Simulation summary

| Formula | Space group | System | Theory | Remark | E_f [eV atom⁻¹] | experimental value |
|---|---|---|---|---|---|---|
| orthorhombic Ti4GaC2 | Cmcm, #63 | - | r²SCAN | - | -0.81 | - |
| trigonal Ga6NSb5 | P3m1, #156 | - | PET-OMat-S (machine-learned potential) | - | 0.04 | - |
| orthorhombic caesium chromate | Pnma, #62 | - | GGA-PBE | - | -2.06 | formation enthalpy = -341.57 kcal/mol (298 K) |
| hexagonal Na3NiAg2Sn3 | P-62m, #189 | - | r²SCAN | - | -0.14 | - |
| monoclinic Ti6GaC3 | P21/m, #11 | - | r²SCAN | - | -0.72 | - |
| monoclinic Cs5RbI6 | C2/m, #12 | - | r²SCAN+rVV10 | - | -1.75 | - |
| tetragonal P2O2Se | I4/mmm, #139 | - | LDA | - | -0.55 | - |
| trigonal Cu3Ga2 | P-3m1, #164 | - | PET-MAD-S 1.6 (machine-learned potential) | - | -0.06 | - |
| trigonal Ta3NbIn2C2 | P3m1, #156 | - | r²SCAN | - | -0.48 | - |
| Mn5Pd10In4Sb | R-3m | - | r²SCAN | - | -0.54 | - |
| YAl0.625Ti0.375O3 | Pnma, #62 | statistically disordered mixed crystal | r²SCAN+U | - | -3.66 | - |
| RbSc2TlSe4 | P-6m2 | - | HSE | - | -1.62 | - |
| triclinic C40H32N2O4 | P-1, #2 | - | r²SCAN+rVV10 | - | -0.03 | - |
| tetragonal NbSiO4 | I41/amd, #141 | - | r²SCAN | - | -2.81 | - |
| tetragonal YCuSi | P4/nmm, #129 | - | r²SCAN | - | -0.68 | - |
| Dy2Mg2NiCuBi4 | Pmm2 | - | HSE06+D3 | - | -0.62 | - |
| monoclinic Sr3WN4 | C2/c, #15 | - | r²SCAN | - | -1.18 | - |
| monoclinic Ta4RhPt3 | C2/m, #12 | - | r²SCAN | - | -0.66 | - |
| rhombohedral In3Ga4As7 | R3m, #160 | - | vdW-DF-C09 | doubtful: it includes the strain energy of another functional's geometry | -0.23 | - |
| tetragonal HgIn2Te4 | I-42m, #121 | - | revPBE | - | -0.30 | - |
| cubic SrPt4Bi | F-43m, #216 | - | r²SCAN | - | -0.51 | - |
| tetragonal Ta2Pt2InGa | P-4m2, #115 | - | r²SCAN | - | -0.58 | - |
| tetragonal BaAg2Ge2 | I4/mmm, #139 | - | r²SCAN-L | - | -0.35 | - |
| tetragonal Yb5Sn3 | I4/mcm, #140 | - | r²SCAN | - | -0.74 | - |
| orthorhombic Y2Pt10Zn3Ga | Amm2, #38 | - | r²SCAN | - | -0.85 | - |
| KCo(SO4)2 | C2/m | - | r²SCAN+U | - | -1.65 | - |
| orthorhombic MgZnGeO4 | Imma, #74 | - | r²SCAN | - | -2.14 | - |
| hexagonal SrNi6Ge4 | P-6m2, #187 | - | r²SCAN | - | -0.34 | - |
| 1T-HfS2 | P-3m1 | - | r²SCAN+rVV10 | - | -1.81 | - |
| Ba2SeI2 | R-3m | - | r²SCAN+rVV10 | - | -2.13 | - |
| monoclinic RbAuPSeS2 | C2/m, #12 | - | r²SCAN+rVV10 | - | -0.66 | - |
| cubic MgPd2Sn | Fm-3m, #225 | - | SCAN | doubtful: it includes the strain energy of another functional's geometry | -0.69 | - |